Within r2SCAN+rVV10 shifted to the HSE06 gap, Sr5In2As6 (Pbam) is found to have a refractive index n along [100] at λ = 589 nm of 3.53, a nb(589 nm) of 3.57 and an index of refraction along c at a wavelength of 589 nm of 3.70. LiCa3RuO6 (R-3c) was studied in r2SCAN shifted to the HSE06 gap, where its ordinary-ray index of refraction at a wavelength of 589 nm equals 2.31 and its index of refraction along c at a wavelength of 589 nm equals 2.34. Within r2SCAN shifted to the HSE06 gap, Na3PdIn2O6 (C2/m) is found to have a refractive index at 589 nm nearly normal to the ab plane of 2.05, a principal refractive index at 589 nm (17° from b) of 2.24 and a refractive index at 589 nm for light polarized at 17° to a of 2.31. AuAlSe2 (P42/m) was studied in r2SCAN+rVV10 shifted to the HSE06 gap, where its ordinary-ray index of refraction at a wavelength of 589 nm equals 2.48 and its index of refraction along c at a wavelength of 589 nm equals 2.46. Within r2SCAN shifted to the HSE06 gap, CdBeS2 (I-42d) is found to have an ordinary-ray index of refraction at a wavelength of 589 nm of 2.42 and an index of refraction along c at a wavelength of 589 nm of 2.33. C8H24AlGe2P (P-1) was studied in r2SCAN+rVV10 shifted to the HSE06 gap, where its principal refractive index at 589 nm (32° from b) equals 1.71, its refractive index at 589 nm for light polarized at 23° to a equals 1.74 and its index of refraction at 589 nm for light polarized 45° from the c-axis equals 1.75. K3AlSb2 (Ibam) was studied in r2SCAN+rVV10 shifted to the HSE06 gap, where its refractive index n along [100] at λ = 589 nm equals 3.33, its nb(589 nm) equals 3.07 and its index of refraction along c at a wavelength of 589 nm equals 3.27. Cs2LiRhCl6 (P-3m1) was studied in r2SCAN+rVV10 shifted to the HSE06 gap, where its ordinary-ray index of refraction at a wavelength of 589 nm equals 1.88 and its index of refraction along c at a wavelength of 589 nm equals 1.89.